Computed values

r2SCAN+rVV10 gives YCuAs2 (space group P4/nmm, tetragonal) a volume of the unit cell of 147.9 Å³ and a number of atoms in the cell of 8.
DFT-HSE06 predicts that Mn2VF6 (space group P-31m) has a volume of the unit cell (Z = 1) of 114.1 Å³ and a volume per atom of 12.68 Å³.
DFT-r2SCAN predicts that TaFeRuIr (space group Pmmm, orthorhombic) has a volume of the unit cell of 57.48 Å³ and a number of atoms in the cell of 4.
DFT-PBE predicts that Ta2N (space group Pnnm) has a volume of the unit cell of 80.70 Å³, a number of formula units Z of 2 and a volume per atom of 13.45 Å³.
SCAN+rVV10 gives SnSe2 (space group I-42d) (remark: doubtful: it relaxed to a cell whose proportions differ from the given one's by over 8%) a volume of the unit cell (12 atoms) of 364.2 Å³.
DFT-r2SCAN predicts that Ti3Fe2Pd (space group P4/mmm, tetragonal) has a volume of the unit cell of 81.88 Å³ and a number of atoms in the cell of 6.
DFT-r2SCAN gives D019 V3Sn a volume of the unit cell of 123.2 Å³ and a number of atoms in the cell of 8.
rVV10 gives MnCoSe2 (space group P-4m2, tetragonal) (remark: doubtful) a volume of the unit cell of 79.03 Å³ and a number of formula units Z of 1.
DFT-r2SCAN gives SrNi2Si2 (space group I4/mmm) a volume of the unit cell of 167.2 Å³ and a number of formula units Z of 2.
DFT (LDA) predicts that RbC2O2 (space group C2/m, monoclinic) (remark: doubtful: it relaxed to a cell whose proportions differ from the given one's by over 8%) has a volume of the unit cell of 300.5 Å³, a number of atoms in the cell of 20 and a volume per atom of 15.03 Å³.
DFT-r2SCAN predicts that RbLiHg2Sb2 (space group P-3m1, trigonal) has a volume of the unit cell of 182.3 Å³, a number of formula units Z of 1 and a volume per atom of 30.38 Å³.
SevenNet-0 (machine-learned potential) gives KNaTiF6 (space group P312, trigonal) a volume of the unit cell (9 atoms) of 156.3 Å³.
DFT-r2SCAN gives Li2BaSiTe4 (space group I-42m) a volume of the unit cell (Z = 2) of 510.6 Å³ and a volume per atom of 31.91 Å³.
PBE+U gives Co2Mn5VO12 (space group C2/m, monoclinic) a volume of the unit cell of 406.8 Å³, a number of atoms in the cell of 40 and a volume per atom of 10.17 Å³.
DFT-r2SCAN gives Zr4Nb4Ni (space group I4/mmm, tetragonal) a volume of the unit cell (Z = 2) of 344.7 Å³.
DFT-PBE gives CoAgAl2 (space group P4/mmm, tetragonal) a volume of the unit cell (4 atoms) of 56.59 Å³.
DFT-r2SCAN gives LuScMn4C4 (space group F222, orthorhombic) a volume of the unit cell of 432.0 Å³, a number of formula units Z of 4 and a volume per atom of 10.80 Å³.
r2SCAN+SOC gives MgZnTe2 (space group P-31m, trigonal) a volume of the unit cell of 301.5 Å³, a number of formula units Z of 3 and a volume per atom of 25.13 Å³.
PET-OMat-S (machine-learned potential) predicts that Y5PdCu4 (space group P4/mmm, tetragonal) has a volume of the unit cell (10 atoms) of 210.9 Å³.
EAM (force field) gives Cu4Al3 (space group C2/m, monoclinic) a volume of the unit cell (Z = 2) of 179.4 Å³.
DFT-r2SCAN gives ScMgNi5 (space group P3m1, trigonal) a volume of the unit cell (42 atoms) of 539.3 Å³.
r2SCAN+rVV10 gives Ba2LaMnSe5 (space group Cmc21) a volume of the unit cell (36 atoms) of 1084 Å³.
r2SCAN+rVV10 predicts that Mn2Au3Sb3 (space group Imm2, orthorhombic) has a volume of the unit cell (16 atoms) of 374.6 Å³ and a volume per atom of 23.41 Å³.
DFT-r2SCAN predicts that K2Sn2W3O12 (space group I213, cubic) has a volume of the unit cell of 1523 Å³ and a number of formula units Z of 4.